Simulation summary

[r²SCAN] rhombohedral RhIr (R-3m, #166): Wad on α-Al2O3(0001) (r2SCAN) = 1.56 J m-2, wetting ratio on sapphire(0001) (r2SCAN) = 0.33